triclinic V₂AgO₆ in P1̄ by PET-OMat-S (machine-learned potential) -> unit cell volume (9 atoms) 131.0 Å³
NdSbTe in P4/nmm by r2SCAN+rVV10 -> unit-cell volume 178.1 Å³, number of formula units Z 2
cubic YAg₃Pd₄O₁₂ in Im3̄ by r2SCAN -> cell volume V 452.8 Å³, number of formula units Z 2
Na2LaSbS4 in P2/m by PET-OMAD-S (machine-learned potential) -> volume of the conventional unit cell 189.0 Å³, number of formula units Z 1
monoclinic Ca₅Pb₂HgBr₁₆ in Cm by HSEsol -> unit cell volume 1658 Å³, number of formula units Z 2, volume per atom 34.54 Å³
tetragonal Sr₂CdSe₂F₂ in P4̄m2 by r2SCAN -> unit cell volume (7 atoms) 156.0 Å³
monoclinic La₄Si₄O₁₃ in P2₁ by r2SCAN -> unit cell volume (Z = 2) 614.0 Å³
B2 PdAl by PET-OMat-S (machine-learned potential) -> cell volume V 29.11 Å³, number of formula units Z 1
tetragonal yttrium orthovanadate (YVO₄) in I4₁/amd by SG4 -> unit cell volume 316.1 Å³, number of formula units Z 4, volume per atom 13.17 Å³
tetragonal K₂MgSiS₄ in I4̄2m by r2SCAN+rVV10 -> volume of the unit cell (Z = 2) 366.4 Å³
gamma-CuI in F-43m by vdW-DF3-opt2 -> cell volume (8 atoms) 218.0 Å³
triclinic FrGaSSe in P1̄ by PBEsol -> cell volume V (Z = 2) 261.0 Å³
tetragonal LaAu₄ in I4/mmm by PET-OMat-S (machine-learned potential) -> volume of the conventional unit cell (10 atoms) 221.2 Å³, volume per atom 22.12 Å³
cubic RuRh₃ in Pm3̄m by PBEsol -> unit cell volume (Z = 1) 53.90 Å³
monoclinic In₂AlGaSe₄ in C2 by rev-vdW-DF2 -> cell volume 423.9 Å³, number of atoms in the cell 16
tetragonal Pd₅Ni in P4/mmm by HSE06 (remark: doubtful) -> cell volume V (6 atoms) 87.06 Å³, volume per atom 14.51 Å³